DFT results

Within r2SCAN+rVV10, Ba2P2Se6 [P21/c] is found to have a unit cell volume of 572.8 Å³ and a number of formula units Z of 2.

Within r2SCAN+SOC, cubic Zr4Cu4AlGa3 [P-43m] is found to have a unit cell volume of 212.7 Å³, a number of atoms in the cell of 12 and a volume per atom of 17.73 Å³.

orthorhombic CrAl2N3 [Pmmn] was studied in MACE-MPA-0 (machine-learned potential) (remark: not the ground state), where its volume of the conventional unit cell (Z = 2) equals 102.1 Å³ and its volume per atom equals 8.509 Å³.

Within r²SCAN, SbGaO2S [P4mm] is found to have a volume of the conventional unit cell of 77.54 Å³, a number of formula units Z of 1 and a volume per atom of 15.51 Å³.

Within PBEsol, tetragonal Ti8NiHg3 [P4/mmm] is found to have a unit cell volume (12 atoms) of 200.9 Å³ and a volume per atom of 16.74 Å³.

cubic LaZn2In [Fm-3m] was studied in r²SCAN, where its unit-cell volume (Z = 4) equals 351.5 Å³.

TiIrCoGe [I-4m2] was studied in r²SCAN, where its unit cell volume (8 atoms) equals 106.3 Å³ and its volume per atom equals 13.29 Å³.

Ga2AlNAs2 [Cm] was studied in HSE12, where its conventional cell volume equals 217.5 Å³ and its number of atoms in the cell equals 12.